DFT results

With r²SCAN+rVV10, we obtain for WSeS (space group P-3m1) an energy cost of exfoliation per unit area (ΔE_exf) of 23.0 meV/Å^2, an energy per atom required to isolate a layer from the bulk of 69 meV per atom, a ΔV_vac across the monolayer of 0.72 eV, a layer thickness between outermost atomic planes of 3.23 Å and a single-layer strain on separation from the parent crystal of 0.0 %.
Calculations on Al4CO4 (space group Cmc2_1, No. 36) (-2% strain applied along the [010] axis) with r²SCAN+D3(BJ)-ATM yield a static dielectric constant ε0 of 5.9.
Calculations on LaMoO5 (space group P2_1/c, No. 14) with r²SCAN shifted to the HSE06 gap yield a n(589 nm) at 10° from the a axis of 1.98, a refractive index nb at 589 nm of 1.99 and a n(589 nm) at 15° from c of 2.01.
With DFT (r2SCAN), we obtain for SnGe2Si2C (space group Cm, No. 8) an average nearest-neighbor distance for germanium atoms of 2.196 Å and an average nearest-neighbor distance for tin atoms of 2.233 Å.
Calculations on Ac2TiP2N6 (space group R-3m, No. 166) with hybrid DFT (HSE06) yield a calculated bandgap energy of 2.11 eV.
With DD-RSH-CAM, we obtain for a vacancy on the O sublattice (V_{O}) in Ti3O3N2 (space group Cmcm, No. 63) (frac. coords [0, 0.04, 0.12], Wyckoff symbol 8f) (remark: further charges may be stable) an ε(+/2+) − Ev of 2.89 eV and an Ec − ε(+/2+) of 0.35 eV.
Calculations on Pb4CaO5 (space group I4/m, No. 87) with DFT (r2SCAN) yield an electron effective mass of 0.21 m_e.
With DFT (r2SCAN), we obtain for CaCu2F8 (space group I422, No. 97) an elastic shear modulus of 6.5 GPa, a Young's modulus of 18.6 GPa, a negative ratio of transverse to axial strain of 0.42, a calculated density of 3.66 g/cm3, a bulk modulus B of 38.4 GPa and a universal elastic anisotropy (AU) of 19.
With DFT (r2SCAN), we obtain for NiGa on AlN(000-1) an energy per unit interface area of 1.82 J/m^2.
With DFT (r2SCAN), we obtain for Hf2IrGe (space group P2_1/m, No. 11) a CIE 1976 lightness of 74, a CIELAB a* of 1, a CIE b* of 4 and a CIE 1976 a,b chroma of 4.
Calculations on LaMg2NbN4 (space group Pnma, No. 62) with DFT (r2SCAN) yield a K0 of 101 GPa.
With DFT (r2SCAN), we obtain for Hf2Pt9Sn (space group P4/mmm, No. 123) a mean Bader basin volume V_Bader of Hf of 11.3 Å^3, a mean Bader basin volume V_Bader of Pt of 17.5 Å^3 and a mean Bader basin volume V_Bader of Sn of 14.0 Å^3.
Calculations on Mg4HfPd15 (space group P4/mmm, No. 123) with DFT (r2SCAN) yield a wavelength of the reflectance dip of 670 nm and a minimum reflectance of the dip of 51 %.
Calculations on Zr4Nb2C3As3 (space group C2/c) with DFT (r2SCAN) yield a calculated bandgap energy of 0.00 eV.
Calculations on Tl2HgBr4 (space group C2/m, No. 12) with r²SCAN+rVV10 yield a hull distance of 27 meV per atom, an atomisation energy per atom of 2.40 eV per atom, a calculated density of 6.85 g/cm3 and a formation energy per atom including spin-orbit coupling of -0.719 eV per atom.
Calculations on Ba4Mo2TcO12 (space group R-3m, No. 166) with r²SCAN+U yield a K0 of 118 GPa.